First-principles data

At the HISS+SOC level, CsRb2AuC4N4 (space group Cc, monoclinic) (remark: doubtful: the cell isn't fully relaxed) shows an E_mix (ref. Cs3AuC4N4 and Rb3AuC4N4, both R3c) of 2.755 meV atom⁻¹.